Crystal; Symmetry; Case; Method; out-of-plane strain normal to (110) [%]
PbGe₃; #115; (110) in-plane biaxial strain of -1%; r²SCAN; 0.868